DFT results

| compound | space group | method | result |
|---|---|---|---|
| tetragonal F$_6$Li$_2$V | P4$_2$/mnm | r²SCAN+U | occupation n_3d per V atom 2.7; occupied V 3d band center relative to the valence band maximum -4.01 eV; occupation n_2p per F atom 5.6; occupied F 2p band center relative to the valence band maximum -3.97 eV |
| hexagonal MoSe$_3$TeW | P$\bar{6}$m2 | r²SCAN+rVV10 | occupation n_5p per Te atom 4.0; occupied Te 5p band center relative to the valence band maximum -3.27 eV; occupation n_4p per Se atom 4.2; occupied Se 4p band center relative to the valence band maximum -3.94 eV |
| monoclinic Ac$_2$N$_6$NpPa | P2$_1$/c | r2SCAN | occupation n_6d per Ac atom 1.2; occupied Ac 6d band center relative to the valence band maximum -2.62 eV; occupation n_5f per Ac atom 0.4; occupied Ac 5f band center relative to the valence band maximum -2.24 eV; occupation n_6d per Pa atom 1.9; occupied Pa 6d band center relative to the valence band maximum -3.16 eV |
| monoclinic Cl$_5$CsMnZn | C2/c | r²SCAN+U+rVV10 | occupation n_5p per Cs atom 6.0; occupied Cs 5p band center relative to the valence band maximum -6.24 eV; occupation n_3d per Zn atom 10; occupied Zn 3d band center relative to the valence band maximum -5.49 eV; occupation n_3d per Mn atom 5.2; occupied Mn 3d band center relative to the valence band maximum -2.69 eV |
| monoclinic Nd$_3$Pt$_7$Sb$_4$ | C2/m | r2SCAN | occupation n_5d per Nd atom 2.2; occupied Nd 5d band centre relative to E$_F$ -3.05 eV; occupation n_5d per Pt atom 9.0; occupied Pt 5d band centre relative to E$_F$ -3.44 eV; occupation n_5s per Sb atom 1.6; occupied Sb 5s band centre relative to E$_F$ -10.19 eV |
| orthorhombic As$_2$NiPd$_2$V | Pmc2$_1$ | r2SCAN | occupation n_4s per As atom 1.6; occupied As 4s band centre relative to E$_F$ -12.54 eV; occupation n_4p per As atom 3.7; occupied As 4p band centre relative to E$_F$ -4.90 eV |
| tetragonal HfInSc$_6$ | P4/mmm | r2SCAN | occupation n_5p per In atom 2.9; occupied In 5p band centre relative to E$_F$ -1.92 eV |
| tetragonal Bi$_3$La$_4$N$_2$Sr$_2$ | I4/mmm | r²SCAN+rVV10 | occupation n_5d per La atom 1.8; occupied La 5d band centre relative to E$_F$ -2.50 eV; occupation n_4f per La atom 0.2; occupied La 4f band centre relative to E$_F$ -1.96 eV; occupation n_6s per Bi atom 1.7; occupied Bi 6s band centre relative to E$_F$ -10.64 eV |
| tetragonal AgF$_6$HgTl | P4$_2$nm | r2SCAN | occupation n_5d per Hg atom 9.9; occupied Hg 5d band centre relative to E$_F$ -5.31 eV; occupation n_2p per F atom 5.6; occupied F 2p band centre relative to E$_F$ -4.07 eV |
| monoclinic I$_4$LiPbTl | P2$_1$/m | r²SCAN+rVV10 | occupation n_6s per Tl atom 2.0; occupied Tl 6s band center relative to the valence band maximum -3.94 eV; occupation n_6p per Tl atom 0.9; occupation n_6s per Pb atom 2.0; occupied Pb 6s band center relative to the valence band maximum -7.04 eV; occupation n_6p per Pb atom 1.5 |
| CaCo2B2 | I4/mmm | r2SCAN | occupation n_3d per Co atom 7.9; occupied Co 3d band centre relative to E$_F$ -2.40 eV; occupation n_2p per B atom 2.7; occupied B 2p band centre relative to E$_F$ -3.47 eV |
| rhombohedral NSc$_2$Te | R$\bar{3}$m | r2SCAN | occupation n_3d per Sc atom 1.7; occupied Sc 3d band centre relative to E$_F$ -2.83 eV; occupation n_2p per N atom 4.3; occupied N 2p band centre relative to E$_F$ -4.07 eV; occupation n_5s per Te atom 1.7; occupied Te 5s band centre relative to E$_F$ -12.23 eV |
| monoclinic CSc$_2$Si$_2$W$_2$ | C2/m | r2SCAN | occupation n_3d per Sc atom 1.8; occupied Sc 3d band centre relative to E$_F$ -2.34 eV; occupation n_5d per W atom 5.1; occupied W 5d band centre relative to E$_F$ -3.13 eV; occupation n_3p per Si atom 3.1; occupied Si 3p band centre relative to E$_F$ -3.69 eV |
| C4H7N7O4 | P-1 | r²SCAN+rVV10 | occupation n_2p per C atom 2.4; occupied C 2p band center relative to the valence band maximum -5.97 eV; occupation n_1s per H atom 0.6; occupied H 1s band center relative to the valence band maximum -6.18 eV; occupation n_2p per O atom 4.4; occupied O 2p band center relative to the valence band maximum -3.85 eV |
| C16H13BrN2O3 | Cc | r²SCAN+rVV10 | occupation n_2p per N atom 3.3; occupied N 2p band center relative to the valence band maximum -5.04 eV; occupation n_4p per Br atom 5.0; occupied Br 4p band center relative to the valence band maximum -2.59 eV |
| orthorhombic AgScSe$_3$Sn | Pnma | r²SCAN+rVV10 | occupation n_4p per Se atom 4.7; occupied Se 4p band center relative to the valence band maximum -2.77 eV |
| monoclinic lead scandium niobate (Pb$_2$ScNbO$_6$) | P2$_1$/c | r2SCAN | occupation n_4d per Nb atom 2.5; occupied Nb 4d band center relative to the valence band maximum -4.06 eV; occupation n_2p per O atom 4.9; occupied O 2p band center relative to the valence band maximum -2.50 eV |
| triclinic C$_{40}$H$_{32}$N$_2$O$_4$ | P$\bar{1}$ | r²SCAN+rVV10 | occupation n_2p per C atom 2.8; occupied C 2p band center relative to the valence band maximum -4.31 eV; occupation n_1s per H atom 0.7; occupied H 1s band center relative to the valence band maximum -5.48 eV; occupation n_2p per O atom 4.7; occupied O 2p band center relative to the valence band maximum -3.29 eV |
| monoclinic AuGaS$_2$ | Pc | r2SCAN | occupation n_5d per Au atom 9.6; occupied Au 5d band center relative to the valence band maximum -3.00 eV; occupation n_4s per Ga atom 1.0; occupied Ga 4s band center relative to the valence band maximum -8.30 eV; occupation n_4p per Ga atom 1.6; occupation n_3p per S atom 4.6 |
| triclinic HgI$_6$Tl$_2$U | P1 | r²SCAN+U | occupation n_6s per Tl atom 2.0; occupied Tl 6s band center relative to the valence band maximum -3.88 eV; occupation n_6p per Tl atom 0.9; occupation n_5d per Hg atom 10; occupied Hg 5d band center relative to the valence band maximum -4.52 eV; occupation n_6d per U atom 2.4 |
| orthorhombic In$_6$TiZr$_5$ | Immm | r2SCAN | occupation n_4d per Zr atom 3.1; occupied Zr 4d band centre relative to E$_F$ -1.60 eV; occupation n_3d per Ti atom 2.8; occupied Ti 3d band centre relative to E$_F$ -1.31 eV; occupation n_5s per In atom 1.1; occupied In 5s band centre relative to E$_F$ -6.18 eV |
| rhombohedral Ce$_3$Rb$_3$Se$_8$Tl | R$\bar{3}$m | r²SCAN+rVV10 | occupation n_4p per Rb atom 6.0; occupied Rb 4p band centre relative to E$_F$ -11.09 eV; occupation n_6s per Tl atom 1.3; occupied Tl 6s band centre relative to E$_F$ -5.89 eV; occupation n_6p per Tl atom 1.4; occupation n_5d per Ce atom 1.9 |
| VCrPt2 | Cmmm | r2SCAN | occupation n_3d per V atom 3.8; occupied V 3d band centre relative to E$_F$ -1.70 eV; occupation n_3d per Cr atom 5.0; occupied Cr 3d band centre relative to E$_F$ -2.06 eV; occupation n_5d per Pt atom 8.9; occupied Pt 5d band centre relative to E$_F$ -4.09 eV |
| Ba5Zr2N6 | C2/c | r2SCAN | occupation n_5p per Ba atom 5.9; occupied Ba 5p band center relative to the valence band maximum -12.36 eV; occupation n_4d per Zr atom 2.5; occupied Zr 4d band center relative to the valence band maximum -1.81 eV; occupation n_2p per N atom 4.5; occupied N 2p band center relative to the valence band maximum -1.11 eV |
| ScMn6AlGe5 | P-6m2 | r2SCAN | occupation n_3d per Sc atom 1.9; occupied Sc 3d band centre relative to E$_F$ -2.12 eV; occupation n_3d per Mn atom 5.8; occupied Mn 3d band centre relative to E$_F$ -2.33 eV; occupation n_3p per Al atom 2.2; occupied Al 3p band centre relative to E$_F$ -3.79 eV |
| tetragonal Ba$_2$Ga$_5$In$_3$ | P$\bar{4}$m2 | r2SCAN | occupation n_5p per Ba atom 5.9; occupied Ba 5p band centre relative to E$_F$ -13.99 eV; occupation n_5s per In atom 1.1; occupied In 5s band centre relative to E$_F$ -5.91 eV; occupation n_5p per In atom 2.2; occupied In 5p band centre relative to E$_F$ -3.08 eV |
| monoclinic B$_8$BiFe$_6$O$_{24}$Y | P2 | r²SCAN+U | occupation n_4d per Y atom 1.0; occupied Y 4d band center relative to the valence band maximum -3.53 eV; occupation n_6s per Bi atom 1.9; occupied Bi 6s band center relative to the valence band maximum -8.44 eV; occupation n_6p per Bi atom 1.2; occupied Bi 6p band center relative to the valence band maximum -4.19 eV |
| CaLaAuIn | F-43m | r2SCAN | occupation n_5s per In atom 1.4; occupied In 5s band centre relative to E$_F$ -5.32 eV; occupation n_5p per In atom 2.6; occupied In 5p band centre relative to E$_F$ -1.27 eV |
| monoclinic C$_{12}$H$_{21}$F$_2$NO$_3$S | P2$_1$ | r²SCAN+rVV10 | occupation n_2p per N atom 4.0; occupied N 2p band center relative to the valence band maximum -4.56 eV; occupation n_3p per S atom 2.7; occupied S 3p band center relative to the valence band maximum -4.47 eV; occupation n_2p per F atom 5.2; occupied F 2p band center relative to the valence band maximum -5.54 eV |
| orthorhombic IrLaSr$_2$ | Amm2 | r²SCAN+rVV10 | occupation n_5d per La atom 2.4; occupied La 5d band centre relative to E$_F$ -2.09 eV; occupation n_4f per La atom 0.2; occupied La 4f band centre relative to E$_F$ -1.74 eV; occupation n_5d per Ir atom 8.3; occupied Ir 5d band centre relative to E$_F$ -2.13 eV |
| monoclinic Cl$_8$OOs$_2$ | C2/m | r²SCAN+rVV10 | occupation n_5d per Os atom 5.7; occupied Os 5d band center relative to the valence band maximum -4.09 eV; occupation n_2p per O atom 4.6; occupied O 2p band center relative to the valence band maximum -5.85 eV; occupation n_3p per Cl atom 5.2; occupied Cl 3p band center relative to the valence band maximum -2.67 eV |
| orthorhombic Cu$_2$GaSc$_2$ | Immm | r2SCAN | occupation n_3d per Sc atom 1.8; occupied Sc 3d band centre relative to E$_F$ -1.85 eV; occupation n_3d per Cu atom 9.7; occupied Cu 3d band centre relative to E$_F$ -3.67 eV; occupation n_4s per Ga atom 1.3; occupied Ga 4s band centre relative to E$_F$ -6.94 eV |